formula  symmetry  case  functional  remark  result  lab value
InPO$_{4}$  Pnma  -  r²SCAN  -  E_above_hull 6 meV/atom; energy of cohesion 5.10 eV per atom; ρ 4.67 g/cc  InPO4 (Cmcm): density = 4.9 g/cm³
YLuBa$_{3}$S$_{6}$  R-3c  -  r2SCAN+rVV10  -  electron effective mass for density of states calculations 5.0 m_0; effective density of states at the conduction band edge at 300 K 2.8e+20 cm^-3; energy separation between the two lowest conduction bands 0.21 eV; hole effective mass 2.2 m_0; m$_{h}$* (DOS) 4.0 m_0; effective valence band density of states (300 K) 2e+20 cm^-3  -
Tb$_{5}$S$_{7}$(20-3)  C2/m  -  r2SCAN+rVV10  -  work function φ 3.9 eV  -
Y2ZnS4  Pnma  -  r²SCAN  -  ρ 3.67 g/cc; energy above the lowest-energy combination of other phases 17 meV/atom; energy of cohesion 5.06 eV per atom  -
Cs$_{6}$Br$_{7}$  P2/m  -  r2SCAN+rVV10  -  formation enthalpy -1.9 eV per atom  -
Sn$_{4}$CoMn  I422  -  r2SCAN + SOC  -  orbital moment μ$_{L}$ of Co for spins parallel to the c axis 0.083 Bohr magnetons; orbital contribution to the Co magnetic moment with spins oriented along the a axis 0.084 Bohr magnetons  -
BiNi$_{2}$Hf$_{2}$KSb$_{2}$  P3m1  -  r²SCAN  -  formation enthalpy -0.6 eV per atom  -
ZnSiAsP  Cc  carriers: electrons  a thermal average over PBEsol's bands (fitted to HSE06's, with spin-orbit coupling)  -  HSE06 conductivity effective mass of electrons 0.360 m_0  -
LiPrW2O8  P-1  -  r²SCAN  4f levels left out  E_above_hull 0.0 meV/atom; ρ 6.76 g/cc; formation energy with SOC -2.697 eV per atom  -
Ni$_{2}$WTi$_{3}$  P4/mmm  -  r²SCAN  -  reflectivity at 450 nm 54 %; reflectivity at 550 nm 53 %; reflectivity at 633 nm 57 %; reflectivity at 650 nm 57 %  -
film of cubic Na(100) on cubic LaN(100)  -  -  r2SCAN+rVV10 with HSE06 band edges  this method failed a lab check: a barrier's change between two metals on one substrate  φ$_{Bn}$ -0.494 eV; φ$_{Bp}$ 1.14 eV  -
AuCuF$_{5}$  C2/c  -  HSE  -  magnitude of the largest Cu magnetic moment within atomic spheres 0.81 Bohr magnetons  -
Sn$_{3}$Hf$_{5}$  P6$_{3}$/mcm  -  r²SCAN  -  lightness in the CIE L*a*b* color space 78; CIELAB a* -1; CIELAB b* 5; C*$_{ab}$ 5  -
Ga$_{5}$AlPAs$_{2}$Sb$_{3}$  Cm  -  GGA-PBEsol  -  formation enthalpy -0.2 eV per atom  -
β-YSF  -  -  r2SCAN+D4  -  net magnetic moment μ 0.0 μ_B/atom  -
Ga$_{2}$CoO$_{4}$  P4$_{1}$22  -  r2SCAN+U  -  effective hole mass parallel to the ab plane 16 m_0; m$_{h}$* (∥ c) 15 m_0  -
NaUO3Cl  P21/m  -  r2SCAN+rVV10  -  m$_{h}$* (DOS) 5.8 m_0; effective valence band density of states (300 K) 3.5e+20 cm^-3; energy spacing of the two uppermost valence bands 0.10 eV  -
MgS$_{2}$O$_{7}$  P-1  C atom occupying an O lattice site, site 2i at 0.22 0.52 0.86  r2SCAN with HSE06 band edges  -  charge-state transition level (+2/+1) referenced to the VBM 1.78 eV; charge-state transition level (+2/+1) under the CBM 6.09 eV; charge-state transition level (+1/0) referenced to the VBM 2.79 eV; charge-state transition level (+1/0) under the CBM 5.07 eV; charge-state transition level (0/-1) referenced to the VBM 4.42 eV; charge-state transition level (0/-1) under the CBM 3.44 eV  -
Sn$_{3}$MgSc$_{2}$  C2/c  -  r²SCAN  -  shear modulus G 30.9 GPa; E 80.3 GPa; Poisson's ratio σ 0.30; ρ 5.68 g/cc; bulk modulus under hydrostatic loading 65.6 GPa; universal anisotropy index A^U 2.4  -
Th2Pd  I4/mcm  -  PBEsol + SOC  -  Drude plasma frequency 3.3 eV; Fermi velocity v$_{F}$ (rms) 0.30 ×10⁶ m/s; ω$_{log}$ 8.6 meV; Allen–Dynes root-mean-square phonon frequency ω$_{2}$ 9.6 meV; electron-phonon coupling constant λ times mean square phonon energy 60 meV²; phonon energy ħω where cumulative λ(ω) reaches λ/2 8.7 meV  -
In$_{2}$Ba$_{10}$N$_{3}$  C2/m  -  r2SCAN+rVV10  -  magnetization 0.024 T; spin polarization of the density of states at the Fermi level 72 %  -
BeO$_{2}$  Pa-3  +2% biaxial strain in the (001) plane  GGA-PBEsol  -  E$_{strained}$ − E$_{unstrained}$ 5.770 meV/atom; direction-averaged in-plane stress σ$_{ip}$ (positive for tension) 6.783 GPa  -
AlZrMgSc  F-43m  -  r²SCAN  -  unscreened Drude ħω_p 2.71 eV; lowest plasmon energy ħω_pl 4.94 eV; extent of the optically clear region above the plasmon energy 0.00 eV; −ε′/ε″ (633 nm) 0.22; α$_{s}$ (opaque sample) 43 %; visible transmittance T$_{vis}$ at a film thickness of 10 nm 25 %  -
InK$_{3}$Br$_{4}$  I4/mmm  +2.4% biaxial strain in the (001) plane  evGW@r2SCAN  -  theoretical E$_{g}$^dir 5.005 eV  -